V12FeGa3 [Pmmm, #47]
functional: r²SCAN
energy above hull: 30 meV/atom
cohesive energy: 4.53 eV/atom
states at Fermi level: 1.07 per eV per atom
unenhanced Sommerfeld coefficient: 40.2 mJ/(mol K²)
density: 6.90 g/cm³

Sc4ZrIr5 [P4/mmm]
functional: r²SCAN
energy above hull: 22 meV/atom
cohesive energy: 6.81 eV/atom
states at Fermi level: 0.34 per eV per atom
unenhanced Sommerfeld coefficient: 8.1 mJ/(mol K²)
density: 12.14 g/cm³
formation energy with spin-orbit coupling: -1.051 eV/atom

ZrPt2Zn2 [I4/mmm, #139]
functional: r²SCAN
energy above hull: 80 meV/atom
cohesive energy: 4.74 eV/atom
states at Fermi level: 0.41 per eV per atom
unenhanced Sommerfeld coefficient: 4.80 mJ/(mol K²)
density: 12.12 g/cm³
formation energy with spin-orbit coupling: -0.724 eV/atom

Sc3GaAl3 [Imm2, #44]
functional: r²SCAN
energy above hull: 65 meV/atom
cohesive energy: 4.18 eV/atom
states at Fermi level: 0.50 per eV per atom
unenhanced Sommerfeld coefficient: 8.19 mJ/(mol K²)
density: 3.55 g/cm³

Zr3Ni8Au [P3m1]
functional: r²SCAN
energy above hull: 31 meV/atom
cohesive energy: 5.24 eV/atom
states at Fermi level: 0.72 per eV per atom
unenhanced Sommerfeld coefficient: 20.4 mJ/(mol K²)
density: 9.69 g/cm³
formation energy with spin-orbit coupling: -0.435 eV/atom

Mg6Pd2Ga [Immm, #71]
functional: r²SCAN
energy above hull: 39 meV/atom
cohesive energy: 2.75 eV/atom
states at Fermi level: 0.34 per eV per atom
unenhanced Sommerfeld coefficient: 7.11 mJ/(mol K²)
density: 4.09 g/cm³

Y2Pd3Ge2 [C2/m]
functional: r²SCAN
energy above hull: 67 meV/atom
cohesive energy: 4.96 eV/atom
states at Fermi level: 0.46 per eV per atom
unenhanced Sommerfeld coefficient: 7.56 mJ/(mol K²)
density: 8.14 g/cm³

Sc2AgAu [Fm-3m]
functional: r²SCAN
energy above hull: 14 meV/atom
cohesive energy: 4.17 eV/atom
states at Fermi level: 0.61 per eV per atom
unenhanced Sommerfeld coefficient: 5.76 mJ/(mol K²)
density: 8.38 g/cm³
formation energy with spin-orbit coupling: -0.602 eV/atom

ScRh3Al2 [P4/mmm, #123]
functional: r²SCAN
energy above hull: 52 meV/atom
cohesive energy: 5.70 eV/atom
states at Fermi level: 0.27 per eV per atom
unenhanced Sommerfeld coefficient: 3.78 mJ/(mol K²)
density: 7.90 g/cm³

NaSrCd2F8 [Pmmm, #47]
functional: r²SCAN
energy above hull: 60 meV/atom
cohesive energy: 3.75 eV/atom
states at Fermi level: 0.58 per eV per atom
unenhanced Sommerfeld coefficient: 16.4 mJ/(mol K²)
density: 4.91 g/cm³

Sc2NbZn [P4/mmm]
functional: r²SCAN
energy above hull: 119 meV/atom
cohesive energy: 4.09 eV/atom
states at Fermi level: 0.79 per eV per atom
unenhanced Sommerfeld coefficient: 7.40 mJ/(mol K²)
density: 5.28 g/cm³

TiRh4Zn2Sn [P4/mmm, #123]
functional: r²SCAN
energy above hull: 3 meV/atom
cohesive energy: 4.77 eV/atom
states at Fermi level: 0.30 per eV per atom
unenhanced Sommerfeld coefficient: 5.60 mJ/(mol K²)
density: 10.24 g/cm³
formation energy with spin-orbit coupling: -0.686 eV/atom

DyPt2Si [Pnma, #62]
functional: r²SCAN
remark: 4f levels left out
energy above hull: 0.0 meV/atom
states at Fermi level: 0.36 per eV per atom
unenhanced Sommerfeld coefficient: 3.40 mJ/(mol K²)
density: 13.89 g/cm³
formation energy with spin-orbit coupling: -1.233 eV/atom

Sc4Mg3Ni [P4/mmm, #123]
functional: r²SCAN
energy above hull: 23 meV/atom
cohesive energy: 3.37 eV/atom
states at Fermi level: 0.78 per eV per atom
unenhanced Sommerfeld coefficient: 14.80 mJ/(mol K²)
density: 3.01 g/cm³

Ca2YNi4Ga2 [C2/m, #12]
functional: r²SCAN
energy above hull: 48 meV/atom
cohesive energy: 4.02 eV/atom
states at Fermi level: 0.62 per eV per atom
unenhanced Sommerfeld coefficient: 13.23 mJ/(mol K²)
density: 5.57 g/cm³

CeRu4Sn6 [I-42m, #121]
functional: r²SCAN
energy above hull: 0.0 meV/atom
cohesive energy: 4.79 eV/atom
states at Fermi level: 0.46 per eV per atom
unenhanced Sommerfeld coefficient: 11.8 mJ/(mol K²)
density: 8.96 g/cm³
formation energy with spin-orbit coupling: -0.355 eV/atom

ScPtSn [P-62m, #189]
functional: r²SCAN
energy above hull: 36 meV/atom
cohesive energy: 5.39 eV/atom
states at Fermi level: 0.32 per eV per atom
unenhanced Sommerfeld coefficient: 2.25 mJ/(mol K²)
density: 10.17 g/cm³
formation energy with spin-orbit coupling: -1.059 eV/atom

Tm3Ni6Ga2 [Im-3m, #229]
functional: r²SCAN
energy above hull: 0.0 meV/atom
states at Fermi level: 0.55 per eV per atom
unenhanced Sommerfeld coefficient: 14.3 mJ/(mol K²)
density: 9.91 g/cm³

NiCu4Zn [C2/m, #12]
functional: r²SCAN
energy above hull: 43 meV/atom
cohesive energy: 3.66 eV/atom
states at Fermi level: 0.38 per eV per atom
unenhanced Sommerfeld coefficient: 5.34 mJ/(mol K²)
density: 9.09 g/cm³

SrCaNi2As2 [P-3m1, #164]
functional: r²SCAN
energy above hull: 11 meV/atom
cohesive energy: 4.04 eV/atom
states at Fermi level: 0.67 per eV per atom
unenhanced Sommerfeld coefficient: 9.48 mJ/(mol K²)
density: 5.36 g/cm³

La4Fe [Fdd2, #43]
functional: r²SCAN
energy above hull: 147 meV/atom
cohesive energy: 3.93 eV/atom
states at Fermi level: 0.90 per eV per atom
unenhanced Sommerfeld coefficient: 10.65 mJ/(mol K²)
density: 5.88 g/cm³

Sr6CaH12 [R-3]
functional: r²SCAN
energy above hull: 60 meV/atom
cohesive energy: 2.72 eV/atom
states at Fermi level: 0.22 per eV per atom
unenhanced Sommerfeld coefficient: 9.9 mJ/(mol K²)
density: 2.81 g/cm³

BaCa5Zn6 [Cmmm, #65]
functional: r²SCAN
energy above hull: 57 meV/atom
cohesive energy: 1.96 eV/atom
states at Fermi level: 0.69 per eV per atom
unenhanced Sommerfeld coefficient: 19.7 mJ/(mol K²)
density: 3.89 g/cm³

SrPt2In3 [Cmcm, #63]
functional: r²SCAN
energy above hull: 105 meV/atom
cohesive energy: 4.06 eV/atom
states at Fermi level: 0.36 per eV per atom
unenhanced Sommerfeld coefficient: 5.10 mJ/(mol K²)
density: 10.07 g/cm³
formation energy with spin-orbit coupling: -0.645 eV/atom

La3ZrN4 [Cmmm, #65]
functional: r²SCAN
energy above hull: 64 meV/atom
cohesive energy: 6.16 eV/atom
states at Fermi level: 0.19 per eV per atom
unenhanced Sommerfeld coefficient: 3.60 mJ/(mol K²)
density: 7.08 g/cm³

Ba3Mg2PuO9 [P-3m1, #164]
functional: r²SCAN
energy above hull: 49 meV/atom
cohesive energy: 5.35 eV/atom
states at Fermi level: 0.15 per eV per atom
unenhanced Sommerfeld coefficient: 5.2 mJ/(mol K²)
density: 6.61 g/cm³
formation energy with spin-orbit coupling: -2.836 eV/atom

MnIrZnGa [F-43m, #216]
functional: r²SCAN
energy above hull: 24 meV/atom
cohesive energy: 4.03 eV/atom
states at Fermi level: 0.30 per eV per atom
unenhanced Sommerfeld coefficient: 2.88 mJ/(mol K²)
density: 11.45 g/cm³
formation energy with spin-orbit coupling: -0.354 eV/atom

BaVSe2S [Amm2, #38]
functional: r²SCAN
energy above hull: 45 meV/atom
cohesive energy: 4.45 eV/atom
states at Fermi level: 0.44 per eV per atom
unenhanced Sommerfeld coefficient: 5.20 mJ/(mol K²)
density: 5.12 g/cm³

Sc2Ti4Al3N3 [C2/c, #15]
functional: r²SCAN
energy above hull: 9 meV/atom
cohesive energy: 5.63 eV/atom
states at Fermi level: 0.41 per eV per atom
unenhanced Sommerfeld coefficient: 11.5 mJ/(mol K²)
density: 4.00 g/cm³

VPt6Ag [P4/mmm]
functional: r²SCAN
energy above hull: 9 meV/atom
cohesive energy: 5.51 eV/atom
states at Fermi level: 1.05 per eV per atom
unenhanced Sommerfeld coefficient: 19.68 mJ/(mol K²)
density: 18.25 g/cm³
formation energy with spin-orbit coupling: -0.284 eV/atom

Ba2AuBi [P4/mmm]
functional: r2SCAN+rVV10
energy above hull: 117 meV/atom
cohesive energy: 3.64 eV/atom
states at Fermi level: 0.32 per eV per atom
unenhanced Sommerfeld coefficient: 3.04 mJ/(mol K²)
density: 7.94 g/cm³
formation energy with spin-orbit coupling: -0.921 eV/atom

TiCoRuGa [F-43m, #216]
functional: r²SCAN
energy above hull: 0.0 meV/atom
cohesive energy: 5.24 eV/atom
states at Fermi level: 0.06 per eV per atom
unenhanced Sommerfeld coefficient: 0.60 mJ/(mol K²)
density: 8.88 g/cm³